Simulation summary

Within r2SCAN, Nb3S4(11-20) (P63/m) (top layer a half-occupied layer of S, then Nb) is found to have an electron work function of 4.7 eV. Within vdW-DF-cx, the (100) surface of TiIrCoGe (I-4m2) (9.6 Å film) is found to have an electron work function of 3.9 eV. The (10-11) surface of CuIn (P6/mmm) (ending in half a plane of Cu over In) was studied in r2SCAN, where its electron work function equals 4.2 eV.